At the GFN1-xTB (tight binding) level, In$_2$AsAl$_2$P$_5$ [I$\bar{4}$m2, #119] shows a conventional cell volume of 455.1 Å³ and a number of formula units Z of 2.
According to MACE-MPA-0+D3(BJ) (machine-learned potential), CaBiSe$_2$Br [C2/m, #12] has a conventional cell volume (Z = 4) of 585.8 Å³.
At the MACE-MPA-0 (machine-learned potential) level, the Li-Sc-Ta-Ir compound Li2ScTaIr4 [#166] shows a conventional cell volume (hexagonal axes) of 353.3 Å³ and a number of formula units Z of 3.
At the PET-MAD-S 1.6 (machine-learned potential) level, BaRh$_6$Si$_4$ [P$\bar{6}$m2, #187] shows a conventional cell volume (11 atoms) of 165.6 Å³.